| Formula | Space group | Method | Thermal pressure at 300 K (a) [MPa/K] | Thermal pressure at 300 K (b) [MPa/K] | Thermal pressure at 300 K (c) [MPa/K] |
|---|---|---|---|---|---|
| Ga3AlO6 | R-3 | r²SCAN | 4.6 | 4.6 | 4.6 |
| Ba2MnTe3 | Pnma, #62 | r2SCAN+rVV10 | 1.4 | 1.6 | 1.5 |
| Ti2GeSi3 | C2221, #20 | r²SCAN | 4.1 | 4.1 | 4.7 |
| FeB-type TiSi | Pnma | r²SCAN | 3.5 | 3.7 | 3.5 |